First-principles data

AcPdP (P-6m2)
functional: DFT-r2SCAN
conventional cell volume: 68.58 Å³
number of atoms in the cell: 3

GaCmI (P-3m1)
functional: r2SCAN+rVV10
unit-cell volume: 178.1 Å³
number of atoms in the cell: 6

CuCoF6 (C2/m)
functional: r2SCAN+U
conventional cell volume: 387.8 Å³
number of atoms in the cell: 32

Sc3FeO (Pm-3m)
functional: r2SCAN+rVV10
cell volume V (Z = 1): 81.69 Å³

Mg2Cu2ZnSi (Ama2)
functional: DFT-r2SCAN
unit cell volume: 348.2 Å³
number of atoms in the cell: 24
volume per atom: 14.51 Å³

AuAg2In (Pmmm)
functional: DFT-r2SCAN
volume of the conventional unit cell (4 atoms): 73.48 Å³

ScGaAl4N6 (Cm)
functional: DFT-PBEsol
unit-cell volume: 268.4 Å³
number of atoms in the cell: 24

HInO2 (Pmn2_1)
functional: PET-OMat-S (machine-learned potential)
unit cell volume: 83.54 Å³
number of atoms in the cell: 8
volume per atom: 10.44 Å³

K2AuAs (Cmcm)
functional: DFT-PBE
volume of the unit cell: 492.5 Å³
number of atoms in the cell: 16
volume per atom: 30.78 Å³

LaTaO4 (Cmc2_1)
functional: DFT-PBEsol
volume of the conventional unit cell: 324.2 Å³
number of formula units Z: 4

Sc3Hf4Ir4Pt3Sb7 (Imm2)
functional: DFT-r2SCAN
unit-cell volume: 884.1 Å³
number of formula units Z: 2

ScNbBe2C2 (P-6m2)
functional: DFT-r2SCAN
unit cell volume: 57.90 Å³
number of formula units Z: 1